DFT results

[r²SCAN] Ca16Al24Cr3TeO64 (I-4): volume of the unit cell (216 atoms) = 3208 Å³